Be4CsAs3 (P4/mmm) was studied in DFT-r2SCAN, where its absolute entropy at 298.15 K equals 216.72 J/(mol K).

BaN2 (I4/mmm) was studied in DFT-PBEsol, where its absolute entropy at 298.15 K equals 82.35 J/(mol K).

Within DFT-PBEsol, ordered Ti0.5Zr0.5B2 (P6/mmm) is found to have an absolute entropy at 298.15 K of 31.38 J/(mol K).

AlRh2Mg (P4/mmm) was studied in DFT-PBEsol, where its absolute entropy at 298.15 K equals 104.64 J/(mol K).

delta′-NbN (P63/mmc) (pressurized to 5 GPa) was studied in DFT-PBEsol, where its absolute entropy at 298.15 K equals 29.92 J/(mol K). As measured, NbN (phase not stated) at ambient pressure has a standard entropy of 8.25 cal/(mol K) (298 K).

LiRbS (P4/nmm) was studied in DFT-PBEsol, where its absolute entropy at 298.15 K equals 98.22 J/(mol K).

RbScSe2 (R-3m) was studied in PET-OMAD-S (machine-learned potential), where its absolute entropy at 298.15 K equals 157.88 J/(mol K).

Within PET-OMAD-S (machine-learned potential), NiAs-type BaO (P63/mmc) (starting from the P63/mmc structure) is found to have an absolute entropy at 298.15 K of 68.50 J/(mol K). Experiment gives BaO (Fm-3m) a standard entropy of 72.05 J/(mol K) (298.15 K).

Within DFT-r2SCAN, Sc2O2Te (P-3m1) is found to have an absolute entropy at 298.15 K of 116.35 J/(mol K).

Ag2BaTe2 (I4/mmm) was studied in DFT-r2SCAN, where its absolute entropy at 298.15 K equals 267.25 J/(mol K).

Within PET-OMAD-S (machine-learned potential), Ag2CaTe2 (P-3m1) is found to have an absolute entropy at 298.15 K of 238.45 J/(mol K).

Within PET-OMAD-S (machine-learned potential), PtCu3 (P63/mmc) is found to have an absolute entropy at 298.15 K of 138.24 J/(mol K).

CuPt-ordered Ga0.5Al0.5As was studied in DFT-PBEsol, where its absolute entropy at 298.15 K equals 62.00 J/(mol K).

Within PET-OMAD-S (machine-learned potential), BaTe (P63/mmc) is found to have an absolute entropy at 298.15 K of 101.60 J/(mol K). When BaTe (Fm-3m) is measured, the standard entropy is 99.6 J/(mol K) (298 K).

Within PET-OMAD-S (machine-learned potential), WGeSi (I4mm) is found to have an absolute entropy at 298.15 K of 79.38 J/(mol K).

ordered Hf0.5Zr0.5B2 (P6/mmm) was studied in DFT-PBEsol, where its absolute entropy at 298.15 K equals 38.43 J/(mol K).